First-principles data

formula  symmetry  system  theory  remark  result  expt.
ordered In$_{0.25}$Al$_{0.75}$N  Cm, No. 8  self-localized hole  r²SCAN  no self-trapped carrier was found  E$_{ST}$ 0.00 eV  -
AgIn5Se8  P-42m  interstitial Se, in the growth that favours it most  r2SCAN+rVV10 with HSE06 band edges  further charges may be stable  formation energy ΔE$_{f}$ with the Fermi level at the center of the bandgap 1.32 eV  -
BaCl$_{2}$·H$_{2}$O  Pnma, No. 62  -  r²SCAN  -  electron DOS mass m$_{de}$ 0.45 m0; effective conduction band density of states (300 K) 7.6e+18 cm⁻³; energy distance from the lowest conduction band to the next 0.07 eV; valence-band hole effective mass 2.5 m0; hole DOS effective mass 2.5 m0; effective density of states for holes at room temperature 9.9e+19 cm⁻³  -
BaPdAu$_{2}$ intermetallic  R$\bar{3}$m, No. 166  -  r²SCAN  -  ab-plane ρ × λ 10.54 10⁻¹⁶ Ω m²; ρ$_{0}$ × λ (∥ c) 39.73 10⁻¹⁶ Ω m²  -
thorium orthosilicate  I4$_{1}$/amd, No. 141  -  r²SCAN  -  thorium electric field gradient (V$_{zz}$) -12.3 ×10²¹ V/m²; asymmetry parameter η of the Th EFG tensor 0.00; Th NQCC (absolute value) 926 MHz; highest Th NQR frequency 278 MHz; silicon electric field gradient (V$_{zz}$) -1.87 ×10²¹ V/m²; asymmetry parameter η of the Si EFG tensor 0.00  -
ordered LiMg$_{0.5}$Zn$_{0.5}$As  P$\bar{4}$m2, No. 115  -  GGA-PBEsol  without LO-TO splitting  highest optical phonon frequency at Γ 347 cm^-1  -
Sr(AsF6)2  I-42d  -  r²SCAN  -  ab-plane effective electron mass 1.2 m0; effective electron mass in the c direction 1.1 m0  -
barium pyrovanadate  P$\bar{1}$, No. 2  electrons in the conduction band  HSE06 + spin-orbit coupling  The electrons are so heavy that they may hop rather than move in bands, which the calculation assumes  Seebeck coefficient (1e+18 cm⁻³ doping, 300 K) -731 μV/K; Seebeck coefficient (1e+19 cm⁻³ doping, 300 K) -532 μV/K; Seebeck coefficient (1e+20 cm⁻³ doping, 300 K) -334 μV/K; Seebeck coefficient (1e+21 cm⁻³ doping, 300 K) -140 μV/K  -
Bi2Ge3Te6  R3m  -  r2SCAN+rVV10  -  shear elastic modulus 21.5 GPa; Young's modulus 52.8 GPa; Poisson's ratio ν 0.23; density 6.93 g/cm³; bulk modulus (K) 30.2 GPa; elastic anisotropy (universal index) 1.8  density 7.15 g/cm³ (directly measured density)
Ti$_{3}$Au on Si(111)  -  -  r2SCAN with HSE06 band edges  this method failed its lab check  Schottky barrier Φ$_{n}$ 0.23 eV; Schottky barrier Φ$_{p}$ 0.89 eV  -
EuCd$_{2}$I$_{6}$ (europium cadmium iodide)  R$\bar{3}$m, No. 166  -  r2SCAN+rVV10  -  ab-plane effective electron mass 0.53 m0; effective electron mass in the c direction 1.8 m0  -
VFeCoGa  F-43m  -0.8% biaxial strain in the (001) plane  r²SCAN  without LO-TO splitting  highest optical phonon frequency at Γ 259 cm^-1  -